Simulation summary

* KNaS (space group Pnma, No. 62), K vacancy defect (VK), at the chemical potential limit most favorable to the defect: r2SCAN with HSE06 band edges (remark: further charges may be stable) formation energy at the VBM for charge state 0 1.02 eV, formation energy at the VBM for charge state -1 1.95 eV
* Mn2AgAl3 (space group P4/mmm, No. 123): GGA-PBEsol net spin moment 0.69 μB per atom
* BaSrMn2O5 (space group P4/mmm): r2SCAN+U √⟨u²⟩ per Cartesian component for Ba at 298 K 0.074 Å, √⟨u²⟩ per Cartesian component for Sr at 298 K 0.068 Å, √⟨u²⟩ per Cartesian component for Mn at 298 K 0.058 Å, √⟨u²⟩ per Cartesian component for O at 298 K 0.079 Å
* TaRuO4 (space group Cmmm, No. 65): GGA-PBEsol (remark: doubtful) lowest Γ-point phonon frequency excluding acoustic modes (imaginary reported as negative) -58.87 cm-1
* MgPdO3(10-14) (space group R3c, No. 161), top layer O, then O and Pd, from the bulk band edges: HSE E_vac − E_CBM 7.32 eV
* orthorhombic ZnAs(010)/tetragonal CuInS2(110) interface: r2SCAN+rVV10 work of separation 0.718 J/m², smallest cross-interface atomic separation 2.32 Å, interface dipole potential -0.362 eV
* La2NiRh3Ga4 (space group P-4m2, No. 115): r²SCAN heat of formation -0.78 eV per atom
* HgAuAsS3 (space group Cc, No. 9): r2SCAN+rVV10 computed direct gap Eg^dir 1.65 eV, computed SOC-corrected band gap 1.41 eV
* BaTiO3 (space group Amm2, No. 38), Ta incorporated on the Ti sublattice (TaTi): HSE (remark: further charges may be stable; By its imaginary polar vibration the perfect crystal would distort at 0 K, and these numbers are for the undistorted form) FWHM at room temperature of the luminescence from hole capture by a centre of charge 0 0.64 eV
* TiTaV2O6 (space group P1, No. 1), for T = 600 K: r2SCAN+U κ_lat (a axis) 5.1 W/m-K, lattice thermal conductivity κl in the b direction 5.3 W/m-K, c-axis phonon thermal conductivity kph 6.0 W/m-K
* InSnF3 (space group Cmc2_1, No. 36): r2SCAN+rVV10 volume per atom 18.3 A^3/atom
* CuAl2Si2O7F2 (space group Pnma, No. 62), for T = 600 K: r²SCAN lattice component of thermal conductivity (κl) 6.3 W/m-K, phonon thermal conductivity of the isotopically pure crystal 6.4 W/m-K, lattice thermal conductivity of a polycrystal with 100 nm grains 4.7 W/m-K, lattice thermal diffusivity 1.8 mm²/s, volumetric heat capacity at constant volume 3.42 MJ/(m³ K), heat-capacity-weighted anharmonic linewidth (% of frequency) 1.9